Calculated properties

When Ti4NiZn5 (space group P4/mmm, no. 123) is calculated with r2SCAN, the energy above the convex hull is 64 meV per atom, the crystal binding energy relative to isolated atoms is 3.32 eV/atom, the electronic DOS g(EF) is 0.54 per eV per atom, the γ_band is 12.7 mJ/(mol K²) and the mass per unit volume is 6.56 g/cm3. We ran r2SCAN on MgAg14Sn (space group P4/mmm, no. 123) and found that its energy above the convex hull is 13 meV per atom, its crystal binding energy relative to isolated atoms is 2.84 eV/atom, its electronic DOS g(EF) is 0.23 per eV per atom, its γ_band is 8.8 mJ/(mol K²), its mass per unit volume is 9.70 g/cm3 and its formation energy with SOC is -0.019 eV/atom. When URh3B (space group Pm-3m, no. 221) is calculated with r2SCAN, the energy above the convex hull is 12 meV per atom, the crystal binding energy relative to isolated atoms is 6.28 eV/atom, the electronic DOS g(EF) is 0.77 per eV per atom, the γ_band is 9.15 mJ/(mol K²), the mass per unit volume is 12.44 g/cm3 and the formation energy with SOC is -0.699 eV/atom. When Sc2ZrSe (space group Cmcm, no. 63) is calculated with r2SCAN, the energy above the convex hull is 67 meV per atom, the crystal binding energy relative to isolated atoms is 4.92 eV/atom, the electronic DOS g(EF) is 0.80 per eV per atom, the γ_band is 7.48 mJ/(mol K²) and the mass per unit volume is 5.20 g/cm3. When Ti5NbSn2 (space group P-4m2) is calculated with r2SCAN, the energy above the convex hull is 29 meV per atom, the crystal binding energy relative to isolated atoms is 4.87 eV/atom, the electronic DOS g(EF) is 0.92 per eV per atom, the γ_band is 17.44 mJ/(mol K²), the mass per unit volume is 6.48 g/cm3 and the formation energy with SOC is -0.323 eV/atom. When Y2Pd2Ga (space group Immm, no. 71) is calculated with r2SCAN, the energy above the convex hull is 37 meV per atom, the crystal binding energy relative to isolated atoms is 4.75 eV/atom, the electronic DOS g(EF) is 0.53 per eV per atom, the γ_band is 6.25 mJ/(mol K²) and the mass per unit volume is 7.40 g/cm3. When Ca2ThF6 (space group P63/mmc, no. 194) is calculated with r²SCAN+rVV10, harmonic, at constant volume, the harmonic vibrational heat capacity at 298 K calculated with r2SCAN is 198.9 J/(mol K). When Y2Ni4PtAs3 (space group P-4m2, no. 115) is calculated with r2SCAN, the energy above the convex hull is 78 meV per atom, the crystal binding energy relative to isolated atoms is 4.91 eV/atom, the electronic DOS g(EF) is 0.65 per eV per atom, the γ_band is 15.4 mJ/(mol K²), the mass per unit volume is 8.71 g/cm3 and the formation energy with SOC is -0.792 eV/atom. When a-B2O3–SiO2–CaO (35.1 mol% B2O3, 47.3 mol% SiO2, 17.6 mol% CaO) is calculated with r²SCAN+rVV10 (remark: a learned potential made the glass; the cells have voids), the phonon entropy at 300 K is 1.73 k_B per atom and the zero-point vibrational energy (ZPVE) is 113 meV per atom. When WNi4Al3 (space group I4/mmm) is calculated with PBEsol+DMFT, the Sommerfeld coefficient γ is 11.632 mJ/(mol K²). We ran PBEsol on MgTiRhIn (space group F-43m, no. 216) and found that its lowest q = 0 optical phonon frequency ν_opt (minus sign if imaginary) is 156.2 cm-1, its mean linear thermal expansivity at 300 K is 12.21 ppm/°C, its Grüneisen constant γ at 300 K is 2.045, its Cp at 300 K is 94.24 J/(mol K), its S at 298.15 K is 126.00 J/(mol K) and its double refraction (ne − no) is 0.000. When LaMgAg2 (space group Amm2, no. 38) is calculated with r2SCAN, the energy above the convex hull is 124 meV per atom, the crystal binding energy relative to isolated atoms is 3.00 eV/atom, the electronic DOS g(EF) is 0.84 per eV per atom, the γ_band is 7.92 mJ/(mol K²) and the mass per unit volume is 6.34 g/cm3. When LaPtPd2Ga2 (space group Cmmm, no. 65) (under biaxial strain of -1.2% in the (010) plane) is calculated with PBEsol+DMFT, the Sommerfeld coefficient γ is 6.972 mJ/(mol K²). We ran r2SCAN on ordered NbW0.25Mo0.75 (space group P4/mmm, no. 123) and found that its energy above the convex hull is 9 meV per atom, its crystal binding energy relative to isolated atoms is 6.43 eV/atom, its electronic DOS g(EF) is 0.56 per eV per atom, its γ_band is 2.64 mJ/(mol K²), its mass per unit volume is 10.47 g/cm3 and its formation energy with SOC is -0.103 eV/atom. We ran r2SCAN on CaFeIn4 (space group Pmma, no. 51) and found that its energy above the convex hull is 119 meV per atom, its crystal binding energy relative to isolated atoms is 2.90 eV/atom, its electronic DOS g(EF) is 0.31 per eV per atom, its γ_band is 4.38 mJ/(mol K²) and its mass per unit volume is 6.62 g/cm3. When a-Al2O3–Nb2O5 (84 mol% Al2O3, 16 mol% Nb2O5) is calculated with r²SCAN+rVV10 (remark: a learned potential made the glass), the phonon entropy at 300 K is 1.67 k_B per atom and the zero-point vibrational energy (ZPVE) is 87.6 meV per atom.